DFT results

We ran r2SCAN on a (001)-oriented surface of Co2Ge2Y (I4/mmm) (remark: on the Y side of (001), next to Y) and found that its E_FS(H2 dissociation, adjacent fragments, r²SCAN) is -0.51 eV.